Simulation summary

1. intermetallic YbBi₂ (Cmcm): r2SCAN+rVV10 elastic tensor component C44 20.9 GPa, elastic tensor component C55 35.5 GPa, elastic tensor component C66 20.2 GPa
2. cesium sodium manganese fluoride (Cs₂NaMnF₆) (C2/m): r2SCAN+U elastic tensor component C11 64.3 GPa, elastic tensor component C12 25.1 GPa, elastic tensor component C13 23.8 GPa, elastic tensor component C22 63.0 GPa, elastic tensor component C23 23.6 GPa, elastic tensor component C33 67.0 GPa
3. Cu2ZrSe3 (C2/m): DFT-r2SCAN elastic tensor component C11 103 GPa, elastic tensor component C12 34.4 GPa, elastic tensor component C13 34.5 GPa, elastic tensor component C22 113 GPa, elastic tensor component C23 34.9 GPa, elastic tensor component C33 73.8 GPa
4. Co3NbO8 (Cc): r2SCAN+U elastic tensor component C46 0.5 GPa
5. dichloroquinacridone (C₂₀H₁₀Cl₂N₂O₂) (P-1): r2SCAN+rVV10 elastic tensor component C24 6.3 GPa, elastic tensor component C25 -3.3 GPa, elastic tensor component C26 -19.9 GPa, elastic tensor component C34 9.6 GPa, elastic tensor component C35 0.5 GPa, elastic tensor component C36 -3.4 GPa
6. strontium gold phosphide (Sr₈AuP₅) (I-4): r2SCAN+rVV10 elastic tensor component C11 89.1 GPa, elastic tensor component C12 16.1 GPa, elastic tensor component C13 18.5 GPa, elastic tensor component C33 93.9 GPa, elastic tensor component C44 22.7 GPa, elastic tensor component C66 17.8 GPa
7. Ni₂CoMn₃P₆O₂₄ (P1): r2SCAN+U elastic tensor component C45 1.4 GPa, elastic tensor component C46 -5.3 GPa, elastic tensor component C56 18.1 GPa
8. intermetallic MgNi₇ (Fm-3m): DFT-r2SCAN elastic tensor component C11 245 GPa, elastic tensor component C12 149 GPa, elastic tensor component C44 130 GPa
9. CaMg2MoN4 (Pmn21): DFT-r2SCAN elastic tensor component C44 49.7 GPa, elastic tensor component C55 70.0 GPa, elastic tensor component C66 61.9 GPa
10. Mg15Mn (P-6m2): DFT-r2SCAN elastic tensor component C11 73.3 GPa, elastic tensor component C12 29.9 GPa, elastic tensor component C13 19.4 GPa, elastic tensor component C33 82.4 GPa, elastic tensor component C44 25.7 GPa
11. ordered Zr₀.₅Ti₁.₅Cu (P4mm): DFT-r2SCAN elastic tensor component C11 200 GPa, elastic tensor component C12 77.0 GPa, elastic tensor component C13 106 GPa, elastic tensor component C33 172 GPa, elastic tensor component C44 76.8 GPa, elastic tensor component C66 46.3 GPa
12. niobium gold aluminum carbide (Nb₄AuAlC₂) (P-6m2): DFT-r2SCAN elastic tensor component C11 330 GPa, elastic tensor component C12 116 GPa, elastic tensor component C13 140 GPa, elastic tensor component C33 312 GPa, elastic tensor component C44 108 GPa
13. LaPdCd2 (Cmcm): DFT-r2SCAN elastic tensor component C11 99.7 GPa, elastic tensor component C12 52.5 GPa, elastic tensor component C13 75.4 GPa, elastic tensor component C22 130 GPa, elastic tensor component C23 51.9 GPa, elastic tensor component C33 90.7 GPa
14. strontium bismuth palladium oxide (Sr₂BiPdO₆) (P2₁/c): DFT-r2SCAN elastic tensor component C46 1.9 GPa
15. Er2Fe12P7 (Pm): DFT-r2SCAN elastic tensor component C11 208 GPa, elastic tensor component C12 87.7 GPa, elastic tensor component C13 62.1 GPa, elastic tensor component C22 197 GPa, elastic tensor component C23 79.5 GPa, elastic tensor component C33 236 GPa
16. C11H12N2OS (P-1): r2SCAN+rVV10 elastic tensor component C11 21.7 GPa, elastic tensor component C12 10.1 GPa, elastic tensor component C13 8.1 GPa, elastic tensor component C22 20.2 GPa, elastic tensor component C23 3.6 GPa, elastic tensor component C33 34.0 GPa
17. gold gallium tin antimonide (Au₄GaSn₂Sb) (P2/m): DFT-r2SCAN (remark: elastically unstable) elastic tensor component C44 36.8 GPa, elastic tensor component C55 30.4 GPa, elastic tensor component C66 13.0 GPa, elastic tensor component C15 -24.2 GPa, elastic tensor component C25 21.9 GPa, elastic tensor component C35 -1.0 GPa
18. terbium iron phosphide (Tb₂Fe₁₂P₇) (Pm): DFT-r2SCAN elastic tensor component C46 -3.0 GPa
19. intermetallic Ca₄CuAl₃ (Pmm2): DFT-r2SCAN elastic tensor component C44 24.5 GPa, elastic tensor component C55 24.1 GPa, elastic tensor component C66 34.4 GPa
20. C12H8CuN10 (P21/c): r2SCAN+rVV10 elastic tensor component C46 3.6 GPa
21. Cu3TiTe4 (P-43m): r2SCAN+rVV10 elastic tensor component C11 54.3 GPa, elastic tensor component C12 25.3 GPa, elastic tensor component C44 15.6 GPa
22. ordered InSe₀.₅S₀.₅ (P3m1): r2SCAN+rVV10 (remark: elastically unstable) elastic tensor component C11 45.2 GPa, elastic tensor component C12 17.2 GPa, elastic tensor component C13 3.8 GPa, elastic tensor component C33 21.7 GPa, elastic tensor component C44 -6.0 GPa, elastic tensor component C14 -0.8 GPa
23. Nd2AuP2O (C2/m): DFT-r2SCAN elastic tensor component C44 31.1 GPa, elastic tensor component C55 29.4 GPa, elastic tensor component C66 24.5 GPa, elastic tensor component C15 -13.4 GPa, elastic tensor component C25 4.4 GPa, elastic tensor component C35 1.3 GPa
24. In₂CuSe₂S₂ (C2): r2SCAN+rVV10 elastic tensor component C46 0.7 GPa
25. barium niobium oxide (Ba₂Nb₂O₇) (Cmc2₁): DFT-r2SCAN elastic tensor component C44 23.2 GPa, elastic tensor component C55 82.3 GPa, elastic tensor component C66 55.6 GPa
26. barium neodymium sulfide (BaNd₂S₄) (Pnma): r2SCAN+rVV10 elastic tensor component C11 42.0 GPa, elastic tensor component C12 36.7 GPa, elastic tensor component C13 25.4 GPa, elastic tensor component C22 116 GPa, elastic tensor component C23 50.4 GPa, elastic tensor component C33 98.4 GPa
27. C₁₀H₈CdN₂O₂S₂ (P2₁/c): r2SCAN+rVV10 elastic tensor component C44 10.6 GPa, elastic tensor component C55 9.8 GPa, elastic tensor component C66 7.6 GPa, elastic tensor component C15 -5.7 GPa, elastic tensor component C25 -0.9 GPa, elastic tensor component C35 -1.8 GPa
28. Co6O5F7 (P1): r2SCAN+U elastic tensor component C24 -22.0 GPa, elastic tensor component C25 -8.5 GPa, elastic tensor component C26 -16.2 GPa, elastic tensor component C34 8.0 GPa, elastic tensor component C35 10.8 GPa, elastic tensor component C36 28.5 GPa
29. intermetallic MgAg₄Zn₂Ga₂ (C2/m): DFT-r2SCAN elastic tensor component C44 25.7 GPa, elastic tensor component C55 24.3 GPa, elastic tensor component C66 35.9 GPa, elastic tensor component C15 -0.7 GPa, elastic tensor component C25 -3.6 GPa, elastic tensor component C35 -3.6 GPa
30. zirconium titanium palladium phosphide (Zr₂TiPd₄P₄) (Pm): DFT-r2SCAN elastic tensor component C11 207 GPa, elastic tensor component C12 115 GPa, elastic tensor component C13 103 GPa, elastic tensor component C22 224 GPa, elastic tensor component C23 116 GPa, elastic tensor component C33 283 GPa
31. ordered Ba₀.₅Sr₃.₅MnTi₃O₁₂ (Amm2): r2SCAN+U elastic tensor component C11 327 GPa, elastic tensor component C12 105 GPa, elastic tensor component C13 105 GPa, elastic tensor component C22 349 GPa, elastic tensor component C23 95.3 GPa, elastic tensor component C33 342 GPa
32. CdSnSCl2 (Cmcm): r2SCAN+rVV10 elastic tensor component C44 17.3 GPa, elastic tensor component C55 21.6 GPa, elastic tensor component C66 23.3 GPa